DFT results

compound	space group	theory	remark	bulk over shear modulus	longitudinal sound speed [km/s]	transverse sound speed [km/s]	mean sound speed [km/s]	Debye temperature [K]	minimum lattice thermal conductivity [W/(m K)]
Zr6NiSe2	#189	r²SCAN	metallic, and in good metals electrons carry most of the heat	1.88	5.49	3.06	3.41	377	0.89